We ran r²SCAN+U on NdTiO3 [Pnma] (at 600 K) and found that its lattice contribution to the thermal conductivity parallel to a is 2.9 W m-1 K-1, its lattice thermal conductivity along the b axis is 3.3 W m-1 K-1 and its κ_lat (c axis) is 3.3 W m-1 K-1.
When Sc2TeO6 [P321] is calculated with Boltzmann equation in r²SCAN, the proportion of κL due to wave-like phonon tunnelling at room temperature (Boltzmann equation, r2SCAN) is 7.38 %, the highest-to-lowest directional ratio of lattice thermal conductivity κl at room temperature obtained by solving the BTE with r2SCAN force constants is 1.14, the worst-direction phonon thermal conductivity kph at room temperature (Boltzmann transport, r2SCAN) is 6.92 W m-1 K-1, the average frequency-normalised phonon linewidth at room temperature (Boltzmann transport, r2SCAN) is 1.31 % and the isotropic average of the lattice thermal conductivity at room temperature at the r2SCAN level is 7.24 W m-1 K-1.
When Ta substituting for Zr in Zr2MnIr2NiAl2 [P-4m2] (1 in 8) is calculated with DFT (PBEsol), the DOS within ~0.4 eV of EF is 0.528 states/eV per atom.
When Nb2InC MAX phase is calculated with DFT (PBEsol), the formation enthalpy is -0.52 eV per atom.
We ran DFT (r2SCAN) on Sc6Ge2SbTe3 [C2/m] and found that its N_5p(EF) of Te in states/(eV·Te atom) is 0.042.
When MgSnP2 [I-42d] is calculated with r²SCAN+D3(BJ)-ATM, the lowest optical phonon frequency at Γ (imaginary shown as negative) is 89.07 1/cm, the average high-frequency dielectric constant is 8.075 and the n∞ (orientational average) is 2.842.
We ran DFT (r2SCAN) on AgGa5 [Cmmm] and found that its Im ε_inter at ħω = 3 eV is 6.5 and its Im ε_inter at ħω = 5 eV is 1.8.
When CsInO2 [R-3m] is calculated with DFT (PBEsol), the lowest optical phonon frequency at Γ (imaginary shown as negative) is 57.84 1/cm, the average high-frequency dielectric constant is 4.633, the average lattice thermal conductivity at room temperature is 5.329 W m-1 K-1, the phonon thermal conductivity κph in the plane normal to c at room temperature is 6.247 W m-1 K-1, the lattice thermal conductivity in the c direction at room temperature is 3.491 W m-1 K-1 and the average lattice thermal conductivity of the isotopically pure crystal at room temperature is 5.330 W m-1 K-1.
When CsAg2Te3 [P21/m] is calculated with r²SCAN+rVV10, the formation enthalpy is -0.40 eV per atom.
When a fluorine-for-oxygen substitution (F_O) in ilmenite-type ZnTiO3 (in the growth that favours it most) is calculated with r²SCAN with HSE06 band edges (remark: further charges may be stable), the formation energy for EF in the middle of the band gap is -0.71 eV.
We ran DFT (r2SCAN) on CaPd4CuGa2 [R-3m] and found that its volume-normalized absorption cross section of a small nanosphere in water (400–700 nm) is 27 μm²/μm³ and its volume-normalized absorption cross section of a small nanosphere in water (700–1350 nm) is 6.0 μm²/μm³.
When Pr2Cu2Cd [C2/m] is calculated with DFT (r2SCAN), the Cu-site Vzz is 5.34 ×10²¹ V/m², the Cu-site field-gradient asymmetry parameter is 0.16, the absolute value of the nuclear quadrupole coupling constant of copper is 28.4 MHz, the highest pure quadrupole resonance frequency of copper is 14.3 MHz, the Cd-site Vzz is -7.87 ×10²¹ V/m² and the Cd-site field-gradient asymmetry parameter is 0.69.
We ran PET-OMAD-S (machine-learned potential) on Li2AgF3 [P-3m1] (at 6 GPa) and found that its V/N is 9.2 Å³/atom.
We ran DFT (r2SCAN) on HgSnAsSb [I212121] (remark: doubtful; metallic, and in good metals electrons carry most of the heat; the lattice part leaves out scattering by electrons, so may be too high) and found that its average lattice thermal conductivity at room temperature is 0.578 W m-1 K-1 and its average lattice thermal conductivity of the isotopically pure crystal at room temperature is 0.579 W m-1 K-1.
When Ag2ZnSiS2Se2 [P1] is calculated with DFT (r2SCAN), the calculated bandgap energy is 1.25 eV.
We ran mBEEF on an aluminum-for-magnesium substitution (Al_Mg) (next to 2 Ag, 1 Au, 5 La and 4 Mg) in Mg4La2AuAg [Amm2] (1 in 16) and found that its DOS within ~0.4 eV of EF is 0.620 states/eV per atom.
When a native oxygen interstitial (O_i) in Y6SeO12 [R-3] (in equilibrium with the phases into which the crystal would decompose) is calculated with r²SCAN with HSE06 band edges, the energy of formation for net charge +1 with the electron chemical potential at the VBM is 1.22 eV, the energy of formation for net charge 0 with the electron chemical potential at the VBM is 2.17 eV, the energy of formation for net charge -1 with the electron chemical potential at the VBM is 4.46 eV and the energy of formation for net charge -2 with the electron chemical potential at the VBM is 6.48 eV.
We ran DFT (r2SCAN) on CaTaIr2 [P4/mmm] and found that its average Ca Bader charge is 1.32 e, its average Ta Bader charge is 1.70 e and its average Ir Bader charge is -1.51 e.
We ran DFT (r2SCAN) on Y4AuTe [Pnma] and found that its total spin moment M_spin with spin–orbit coupling (SOC) is 0.99 μB per formula unit.
When Nb2AlC/c-BN(001) is calculated with DFT (r2SCAN), the interface energy E_int is 2.65 J/m2.
We ran MVS on ScZr2Au3Al3 [Amm2] (on the lattice of ScZr2Cu3Al3) and found that its DOS within ~0.2 eV of EF is 0.340 states/eV per atom.
We ran AM05 on Ta2In2C [R-3m] (remark: doubtful: it includes the strain energy of another functional's geometry) and found that its formation enthalpy is -0.34 eV per atom.
We ran r²SCAN+D3(BJ) on C6H10O6 [C2] (at 6 GPa) (remark: doubtful) and found that its electron band mass is 5.32 mₑ.
We ran DFT (r2SCAN) on BaTi2O5 [Pnma] and found that its average vibrational frequency of the barium atoms is 100 1/cm, its average vibrational frequency of the titanium atoms is 339 1/cm and its average vibrational frequency of the oxygen atoms is 418 1/cm.